Within DD-RSH-CAM+SOC, SrAlSiO4F (space group C2/c) is found to have a calculated band gap of 9.43 eV.
CaGe2O5 (space group P-1) was studied in r2SCAN meta-GGA, where its static dielectric constant equals 11.3. Measurements on CaGe2O5 (phase not stated) find a static permittivity of 10.9 (ceramic, at 10 GHz).
a RhV gate electrode on ZrO2 was studied in r2SCAN meta-GGA (remark: a learned potential made the glass), where its work function of the parted electrode equals 4.125 eV and its unrelaxed work of separation equals 2.831 J/m².
The (110) face of Cd2OSe (space group Cmc21) (3.6-Å-thick slab) was studied in GGA-PBEsol, where its surface energy equals 0.29 J/m2.
Within r2SCAN+rVV10, Pb3Cd2S5 (space group I4/mmm) (biaxial ε_∥ = +0.75%, (100) plane) is found to have an electron effective mass of 0.26 m_e.
Ba2CuAgCd2S5 (space group Cm) (+2.25% biaxial strain in the (001) plane, other dimensions held) was studied in r2SCAN meta-GGA, where its lowest optical phonon at the zone centre (negative if imaginary) equals 41.54 cm⁻¹.
Within r2SCAN+U shifted to the HSE06 gap, alluaudite-type Na2MnFe2(PO4)3 is found to have a calculated onset above band gap of 0.00 eV, an onset of direct absorption at 10 per μm of 1.10 eV, a direct absorption at 589 nm of 0.58 per μm and an efficiency of an ideal solar cell 0.5 μm thick by direct absorption of 12.9 %.
Within r2SCAN meta-GGA, Pb2(CO3)F2 (space group Pbcn) is found to have an electron effective mass of 0.96 m_e.
GaPSe3S (space group P1) was studied in r2SCAN+rVV10, where its field gradient Vzz (S) equals 17.6 ×10²¹ V/m², its field gradient's asymmetry (S) equals 0.83, its quadrupole coupling size (S) equals 29.5 MHz and its highest NQR line (S) equals 16.4 MHz.
Within r2SCAN+rVV10, V4SiTe8 (space group F-43m) is found to have a magnetic moment of 0.60 μB/atom.
An As atom occupying a S lattice site (AsS) (site 1 of 3) in PtTa2S6 (space group C2/m) (1 out of 18) was studied in r2SCAN+D3(BJ), where its density of states within about 0.4 eV of the Fermi level equals 0.134 states/eV per atom.
The (001) surface of BaCu2Si2O7 (space group Pnma) (ending in 2 O over 2 Cu, from the bulk band edges) was studied in r2SCAN meta-GGA, where its surface electron affinity equals 4.21 eV.
RbScO2 (space group R-3m) was studied in r2SCAN meta-GGA, where its bulk modulus equals 106 GPa.
Within HSE06 hybrid DFT, Ca2Mg(BO3)2 (space group C2/m) is found to have a calculated least direct gap of 6.30 eV and a calculated band gap with spin-orbit coupling of 6.26 eV.
Mg2InTaN4 (space group I-42m) was studied in r2SCAN meta-GGA, where its shear modulus equals 62.9 GPa, its Young's modulus equals 164 GPa, its Poisson ratio equals 0.30, its density equals 6.06 g/cm³, its hydrostatic bulk modulus equals 140 GPa and its universal anisotropy index equals 0.92.
Within an optimally tuned hybrid with spin-orbit coupling, In2SiS3 (space group P-1) is found to have a calculated band gap of 2.10 eV.
Within r2SCAN+rVV10, In5As3Se3 (space group Pmm2) is found to have a mean on site force constant (In) of 136 N/m, a mean on site force constant (As) of 159 N/m and a mean on site force constant (Se) of 105 N/m.
Y2Pd5Cu2Zn (space group P4/mbm) was studied in r2SCAN meta-GGA, where its mean Bader charge (Y) equals 1.77 e, its mean Bader charge (Pd) equals -0.69 e, its mean Bader charge (Cu) equals -0.18 e and its mean Bader charge (Zn) equals 0.26 e.
Within r2SCAN+rVV10, Tl2MnSnSe4 (space group I-42m) is found to have a volume of 27.2 Å³/atom.
Nb4FeC2 (space group Cmcm) was studied in r2SCAN meta-GGA, where its site moments (Fe) equals 2.07 μB.
Within r2SCAN meta-GGA, Hf4SiC2S (space group P-6m2) is found to have a field gradient Vzz (Si) of -8.05 ×10²¹ V/m², a field gradient's asymmetry (Si) of 0.00, a field gradient Vzz (C) of 0.34 ×10²¹ V/m², a field gradient's asymmetry (C) of 0.00, a field gradient Vzz (S) of 3.60 ×10²¹ V/m² and a field gradient's asymmetry (S) of 0.00.
Hf2TiSi2 (space group C2/m) was studied in PET-OMat-S (machine-learned potential) (remark: without LO-TO splitting), where its highest zone-center phonon equals 493 cm-1.
Within r2SCAN meta-GGA, Ag3F2 (space group I4/mmm) is found to have a plasma frequency of 3.80 eV, a rms Fermi velocity of 9.33 ×10⁵ m/s, a resistivity times mean free path of 31.9 ×10⁻¹⁶ Ω m², a lowest plasma frequency of 1.58 eV, a highest plasma frequency of 4.52 eV and a resistivity times mean free path along best axis of 22.9 ×10⁻¹⁶ Ω m².
HfZrNi2Cu2Al2 (space group P-3m1) (periodic 2/2 multilayer) was studied in r2SCAN+rVV10, where its density of states within about 0.4 eV of the Fermi level equals 0.452 states/eV per atom.
ZrGeTeSe3 (space group Cmc21) was studied in r2SCAN+rVV10 shifted to the HSE06 gap, where its refractive index at 589 nm (along a) equals 3.87, its refractive index at 589 nm (along b) equals 3.24 and its refractive index at 589 nm (along c) equals 3.62.
zinc-blende CdS (space group F-43m) (-1% biaxial strain in the (110) plane) was studied in HSE06 hybrid DFT, where its calculated smallest direct gap equals 1.890 eV. When unstrained CdS (sphalerite, F-43m) is measured, the band gap is 2.4 eV.
Within r2SCAN+rVV10, a Fm-3m Ir (111)/Pmmn Cu3Sn (100) stack is found to have a work of separation of 4.21 J/m², a shortest distance across of 2.64 Å and a contact potential of 0.862 eV.
Within r2SCAN meta-GGA, La3Si6N11 (space group P4bm) is found to have a highest phonon frequency of 1163 cm-1, a highest longitudinal phonon frequency at gamma of 1163 cm-1, a mean phonon frequency of 506 cm-1, a Debye temperature of the mean phonon frequency of 971 K, a widest phonon gap of 94 cm-1 and a zero point energy of 94.2 meV/atom.
SrCu6Sb4 (space group P-6) was studied in r2SCAN meta-GGA, where its volume equals 18.9 Å³/atom.
A Pb atom occupying an Al lattice site (PbAl) (site 1 of 2) in InGa5Al2As8 (space group R3m) (1 out of 6) was studied in r2SCAN meta-GGA (remark: doubtful), where its calculated widest gap near the Fermi level equals 0.312 eV.
L12 LuPt3 (space group Pm-3m) was studied in r2SCAN meta-GGA, where its shear modulus equals 86.5 GPa, its Young's modulus equals 227 GPa, its Poisson ratio equals 0.31, its density equals 19 g/cm³, its hydrostatic bulk modulus equals 202 GPa and its universal anisotropy index equals 0.25.
Within GGA-PBEsol, Be3CdSeTe3 (space group R3m) (in the unit cell of Be3ZnSeTe3) is found to have a lowest optical phonon at the zone centre (negative if imaginary) of 26.91 cm⁻¹.